{"formula": "CrFe3P4", "sg": "Pm, #6", "xc": "DFT (r2SCAN)", "partial DOS of Cr 3d states at E_F per eV and Cr atom": 0.76, "partial DOS of Fe 3d states at E_F per eV and Fe atom": 0.61, "partial DOS of P 3p states at E_F per eV and P atom": 0.078}
{"formula": "Sr3Pd4Al2", "sg": "C2/m, #12", "xc": "DFT (r2SCAN)", "unscreened Drude plasma energy [eV]": 4.11, "minimum Drude plasma frequency over polarization directions [eV]": 2.36, "lowest-energy plasmon [eV]": 6.93, "localized surface plasmon resonance quality factor −ε_1/ε_2 at 633 nm": 1.0, "solar absorptance of an opaque sample [%]": 36, "visible light transmittance of a 10 nm film [%]": 50}
{"formula": "Ca2PdO4", "sg": "Pbam, #55", "xc": "DFT (r2SCAN)", "gravimetric heat capacity at constant volume (298 K) [kJ/(kg K)]": 0.544}
{"formula": "Li8PtO6", "sg": "R-3", "xc": "hybrid DFT (HSE06)", "theoretical VBM–CBM gap [eV]": 4.0}
{"formula": "BiMoO4", "sg": "Cmcm, #63", "xc": "Boltzmann equation in r2SCAN", "remark": "without scattering by electrons; metallic, and in good metals electrons carry most of the heat; the lattice part leaves out scattering by electrons, so may be too high", "ratio of maximum to minimum directional lattice thermal conductivity at 300 K from the Boltzmann transport equation with the r2SCAN functional": 2.91, "smallest principal value of the lattice thermal conductivity tensor at 300 K calculated with the r²SCAN functional [W/m·K]": 2.46, "average lattice thermal conductivity at 300 K from the Boltzmann transport equation with r2SCAN [W/m·K]": 4.29}
{"formula": "ramsdellite titanium dioxide", "case": "external pressure of 5 GPa", "xc": "hybrid DFT (HSE06)", "minimum optical phonon frequency ω_min at the Γ point (imaginary modes negative) [cm-1]": 73.45}
{"formula": "CaRuSn", "case": "(100)-oriented film, ≈9-Å-thick layer with the outermost Ca substituted by Y, indices in the ordered crystal's lattice basis", "xc": "hybrid DFT (HSE06)", "electronic density of states near the Fermi level (within about 0.2 eV) [states/eV per atom]": 0.565}
{"formula": "SrMg2Cu2Sn2", "sg": "R-3m, #166", "xc": "hybrid DFT (HSE06)", "electronic density of states near the Fermi level (within about 0.2 eV) [states/eV per atom]": 0.198}
{"formula": "polar orthorhombic hafnium oxide", "sg": "Pca21, #29", "case": "zirconium–hydrogen complex (Zr_Hf–H_i)", "xc": "hybrid DFT (HSE06)", "binding energy (Fermi level at the host's own trapped hole's level, positive means attraction) [eV]": 0.01, "binding energy (Fermi level in the middle of the gap, positive means attraction) [eV]": 0.01, "binding energy (neutral defects, positive means attraction) [eV]": 0.13}
{"formula": "A15 V3Au", "xc": "DFT (r2SCAN)", "electron occupation of the 3d subshell per vanadium atom": 4.0, "barycentre of the filled part of the V 3d band referenced to the Fermi energy [eV]": -1.54, "electron occupation of the 5d subshell per gold atom": 9.4, "barycentre of the filled part of the Au 5d band referenced to the Fermi energy [eV]": -5.97}
{"formula": "CH4CsN3", "sg": "Pnma", "xc": "r2SCAN+rVV10", "mean net atomic charge of Cs from Bader analysis [e]": 0.84, "mean net atomic charge of C from Bader analysis [e]": 1.58, "mean net atomic charge of N from Bader analysis [e]": -1.35, "mean net atomic charge of H from Bader analysis [e]": 0.40}
{"formula": "ordered ZnTe0.5S0.5", "sg": "Cm, #8", "xc": "AMSET without the carriers' screening of phonons (r2SCAN's bands fitted to HSE06's, with spin-orbit coupling)", "relative contribution of polar optical phonons to hole scattering in the pure crystal at 600 K [%]": 90, "ratio of the maximum p-type power factor along the best axis to the worst-axis power factor at the same carrier concentration (AMSET, 600 K)": 53.7, "(S²σ)_max for hole doping along the highest-PF axis (AMSET, T = 600 K) [μW/(cm K²)]": 31.7, "AMSET electrical conductivity at 600 K for a hole concentration of 10¹⁹ cm⁻³ [S/cm]": 29, "AMSET-calculated mobility at 600 K for a hole concentration of 10¹⁹ cm⁻³ [cm2/V·s]": 18}
{"formula": "YNi6Si4", "sg": "P-6m2, #187", "xc": "DFT (r2SCAN)", "λ_e-ph": 0.29, "Σλ_ν/λ for the three lowest phonon branches (ν = 1–3) [%]": 21, "superconducting transition temperature [K]": 0.00, "T_c (anisotropic) [K]": 0.00, "γ (with electron-phonon mass enhancement) [mJ/(K² mol of formula units)]": 17, "Fermi-level density of states g(E_F) summed over spin [per eV per atom]": 0.52}
{"formula": "Ti2Mo8AlNi", "sg": "P-1", "xc": "N12", "theoretical VBM–CBM gap [eV]": 0.0}
{"formula": "Zr4O", "sg": "R-3, #148", "case": "neutral oxygen vacancy (V_O) (site 2 of 2), calculated in a cell of 30 atoms", "xc": "DFT (PBEsol)", "electronic density of states near the Fermi level (within about 0.4 eV) [states/eV per atom]": 0.758}
{"formula": "YIr3Al2", "sg": "P6/mmm, #191", "xc": "PET-OMat-S (machine-learned potential)", "G_VRH [GPa]": 85.07, "E_VRH [GPa]": 219.1, "elastic stiffness constant C11 [GPa]": 281.9, "elastic stiffness constant C12 [GPa]": 100.2, "elastic stiffness constant C13 [GPa]": 122.2, "elastic stiffness constant C33 [GPa]": 297.1}
{"formula": "Pd5In3", "sg": "Pbam, #55", "xc": "DFT (r2SCAN)", "bulk modulus B_0 [GPa]": 144}
{"formula": "Co3Se8", "sg": "R-3, #148", "xc": "DFT (r2SCAN)", "density of states at the Fermi energy [per eV per atom]": 0.14}
{"formula": "zincblende aluminum phosphide", "sg": "F-43m, #216", "xc": "DFT (r2SCAN)", "modulus of rigidity (G) [GPa]": 52, "elastic modulus [GPa]": 130}
{"formula": "Nd2Al3Si", "sg": "P6/mmm, #191", "xc": "DFT (r2SCAN)", "D_calc [g/cm³]": 4.80, "E_compound − E_competing phases [meV per atom]": 13, "N(E_F) [per eV per atom]": 0.32}
{"formula": "CaB4S7", "sg": "Pmn21, #31", "case": "chlorine incorporated on the sulfur sublattice (Cl_S), on the 4b lattice site at 0.12, 0.33, 0.47", "xc": "r2SCAN with HSE06 band edges", "zero-phonon transition energy for hole capture by the q = 0 defect [eV]": 2.69, "relaxation energy E_rel (hole capture, initial charge 0) [eV]": 1.10, "average phonon energy ⟨ħω⟩ for hole trapping at a defect of charge 0 [meV]": 44, "Huang–Rhys factor (lower bound) for hole capture in the 0 charge state": 24.8, "classical barrier for nonradiative hole capture in charge state 0 [eV]": 0.58, "photoluminescence peak energy for radiative recombination of a valence-band hole with the defect in charge state 0 [eV]": 1.59}
{"formula": "SrGaAsO", "sg": "Cmcm, #63", "xc": "r2SCAN+rVV10", "modulus of rigidity (G) [GPa]": 47, "elastic modulus [GPa]": 112}
{"formula": "RuSi2", "sg": "Cmce, #64", "xc": "r2SCAN + spin-orbit coupling", "remark": "The undoped crystal's own electrons and holes change the coefficient by 10 μV/K or more up to 10¹⁸ per cm³ at 900 K, and the second set's often at heavier doping and lower temperature too. Those values hang on the gap, and on giving electrons and holes the same relaxation time. HSE06 gives these bands a gap of 1.13 eV", "intrinsic thermopower at 600 K [μV K⁻¹]": 532, "intrinsic thermopower at 900 K [μV K⁻¹]": 368}
{"formula": "YCuZnGe2", "sg": "I4mm", "xc": "DFT (r2SCAN)", "atomic volume [Å³/atom]": 18}